DFT results

| formula | space group | theory | result |
|---|---|---|---|
| ordered CuSnAs$_{0.25}$P$_{0.75}$ | No. 215 | MACE-MPA-0 (machine-learned potential) | volume of the unit cell 258.0 Å³; number of atoms in the cell 12; volume per atom 21.50 Å³ |
| AlGa$_{2}$PBi$_{2}$ | No. 119 | SevenNet-l3i5 (machine-learned potential) | volume of the unit cell 341.4 Å³; number of atoms in the cell 12 |
| LaScAl$_{2}$O$_{6}$ | No. 123 | MACE-MPA-0 (machine-learned potential) | volume of the unit cell (Z = 1) 103.7 Å³ |
| PbCdSn$_{2}$S$_{4}$ | No. 139 | GGA-PBEsol | volume of the unit cell (Z = 2) 371.3 Å³ |
| FeCo$_{3}$ | No. 187 | GGA-PBE | volume of the unit cell (Z = 1) 44.38 Å³ |
| Na$_{4}$GaI$_{5}$ | No. 12 | DFT-LDA | volume of the unit cell 630.2 Å³; number of atoms in the cell 20 |
| La$_{2}$PtSn$_{2}$ | No. 12 | r²SCAN | volume of the unit cell (20 atoms) 550.3 Å³ |
| Cr$_{3}$W$_{3}$Ge$_{2}$ | No. 155 | r²SCAN+rVV10 | volume of the unit cell (hexagonal axes, Z = 3) 323.7 Å³ |